Compound & Symmetry & System & Theory & Median mean free path of heat-carrying phonons [nm] & Median group velocity of heat-carrying phonons [km s⁻¹] & Median lifetime of heat-carrying phonons [ps] \\
\hline
AlGaZnSe$_{4}$ & I$\bar{4}$, no. 82 & calculated at 300 K & r²SCAN & 120 & 2.2 & 50 \\